Computed values

monoclinic Fe3LiCl8 (C2/m) was studied in r2SCAN+U+rVV10, where its volume equals 21.3 Å^3/atom.
Within MS-B86bl, tetragonal MoTi2Cd (P4/mmm) is found to have a volume of 17.3 Å^3/atom.